TlTi2C(0001) surface (space group P6_3/mmc), top layer Ti, then C and, on the other side, top layer Tl, then Ti by DFT-r2SCAN → mean surface energy 1.83 J/m², mean tensile surface stress averaged over directions 1.8 N/m
CdSnAs2 (space group P-4m2), (101) surface, ending in CdSn over 2 As and, on the other side, ending in 2 As over CdSn by r2SCAN+rVV10 → mean surface energy 0.82 J/m², mean tensile surface stress averaged over directions 0.3 N/m
Zr23S32 (space group P1), (100) surface, ending in ZrS2 (out of Zr5S8) over Zr, Zr4S7 (out of Zr4S8) and Zr6S8 and, on the other side, ending in S (out of Zr4S8) over Zr4S6 (out of Zr5S8) and ZrS by DFT-r2SCAN → mean surface energy 0.78 J/m², mean tensile surface stress averaged over directions 0.2 N/m
CaBiO3 (space group R3), (11-20) surface, ending in 2 O over O and, on the other side, ending in O over O and O by DFT-r2SCAN → mean surface energy 0.83 J/m², empty surface states below conduction bottom 0.19 eV, mean tensile surface stress averaged over directions 0.8 N/m
antiperovskite Fe3SnC (space group Pm-3m), (100) surface, ending in FeSn over Fe2C and, on the other side, ending in Fe2C over FeSn by DFT-r2SCAN → mean surface energy 1.29 J/m², mean tensile surface stress averaged over directions 1.8 N/m
Cu8O7 (space group Cm), (001) surface, ending in O over O and 4 Cu and, on the other side, ending in 2 O over 3 Cu by DFT-r2SCAN → mean surface energy 0.80 J/m², mean tensile surface stress averaged over directions 0.7 N/m
Al3Au2Sr(001) surface (space group C2/m), top layer half a layer of Sr, then Al and, on the other side, top layer half a layer of Sr, then Au by DFT-r2SCAN → mean surface energy 1.05 J/m², mean tensile surface stress averaged over directions 0.5 N/m
C14 WBe2 (space group P63/mmc), (10-10) surface, ending in half a plane of Be over 2 Be and 2 Be and, on the other side, ending in half a plane of Be over W2Be by DFT-r2SCAN → mean surface energy 3.52 J/m², mean tensile surface stress averaged over directions 2.4 N/m
Al8Cu4U(101) surface (space group I4/mmm), top layer Al, then Cu2Al2 and, on the other side, top layer Al, then UCu2Al2 by DFT-r2SCAN → mean surface energy 1.36 J/m², mean tensile surface stress averaged over directions 1.6 N/m
Al10V(110) surface (space group Fd-3m), top layer 2 Al, then 2 Al (out of 5 Al) and VAl5 and, on the other side, top layer 3 Al (out of 5 Al), then VAl by DFT-r2SCAN → mean surface energy 1.27 J/m², mean tensile surface stress averaged over directions 2.0 N/m
Mg17Sr2(0001) surface (space group P6_3/mmc), top layer 3 Mg, then 3 Mg and 3 Mg and, on the other side, top layer Mg, then Sr2Mg6 by DFT-r2SCAN → mean surface energy 0.78 J/m², mean tensile surface stress averaged over directions 0.3 N/m
Ga2NiZr6(11-20) surface (space group P-62m), top layer 2 Zr, then NiGa2 and, on the other side, top layer Zr, then 2 Zr by DFT-r2SCAN → mean surface energy 1.73 J/m², mean tensile surface stress averaged over directions 1.2 N/m
Y3Cu4Si4 (space group Immm), (001) surface, ending in half a plane of Y over 2 Cu and, on the other side, ending in half a plane of Y over YSi2 by DFT-r2SCAN → mean surface energy 1.62 J/m², mean tensile surface stress averaged over directions 1.0 N/m
FeV2Ge(011) surface (space group Ama2), top layer half a layer of Fe, then V2Ge and, on the other side, top layer half a layer of Fe, then VFeGe by DFT-r2SCAN → mean surface energy 2.12 J/m², mean tensile surface stress averaged over directions 1.8 N/m
Be12Nb(101) surface (space group I4/mmm), top layer Be, then 4 Be and, on the other side, top layer Be, then NbBe4 by DFT-r2SCAN → mean surface energy 2.39 J/m², mean tensile surface stress averaged over directions 1.6 N/m
VTi3La2O10(101) surface (space group I-4m2), top layer TiO, then O and O and, on the other side, top layer O, then TiO, O, TiO and VO by DFT-r2SCAN → mean surface energy 1.20 J/m², mean tensile surface stress averaged over directions 2.0 N/m
Ir6WTa(0001) surface (space group P-6m2), top layer TaIr3, then WIr3 and, on the other side, top layer WIr3, then TaIr3 by DFT-r2SCAN → mean surface energy 2.84 J/m², mean tensile surface stress averaged over directions 4.4 N/m
Bi4O7 (space group P-1), (100) surface, ending in half a plane of Bi2O2 over 3 O and, on the other side, ending in half a plane of Bi2O2 over BiO2 by DFT-r2SCAN → mean surface energy 0.64 J/m², empty surface states below conduction bottom 0.44 eV, mean tensile surface stress averaged over directions 0.9 N/m
Pt4BaAs6(11-1) surface (space group C2/c), top layer half a layer of Ba, then As by DFT-r2SCAN → mean surface energy 1.31 J/m², mean tensile surface stress averaged over directions 1.0 N/m
Sr3Al3NbSi2O14 (space group P321), (11-20) surface, ending in 2 Sr over 2 O and, on the other side, ending in Al over 2 O by DFT-r2SCAN → mean surface energy 1.63 J/m², mean tensile surface stress averaged over directions -0.2 N/m
In8IrY2(001) surface (space group P4/mmm), top layer YIn, then 2 In and, on the other side, top layer 2 In, then YIn by DFT-r2SCAN → mean surface energy 0.85 J/m², mean tensile surface stress averaged over directions 1.6 N/m
In2O5P(001) surface (space group P-1), top layer O, then In and, on the other side, top layer O, then In and In by DFT-r2SCAN → mean surface energy 0.88 J/m², filled surface states above valence top 0.30 eV, empty surface states below conduction bottom 0.70 eV, mean tensile surface stress averaged over directions 0.6 N/m
InRuSc2C(100) surface (space group P4/mmm), top layer ScRuC, then ScIn and, on the other side, top layer ScIn, then ScRuC by DFT-r2SCAN → mean surface energy 1.29 J/m², mean tensile surface stress averaged over directions 2.6 N/m
Mg2ZnMoN4 (space group I-42m), (101) surface, ending in half a plane of Zn over N by DFT-r2SCAN → mean surface energy 1.53 J/m², mean tensile surface stress averaged over directions -1.6 N/m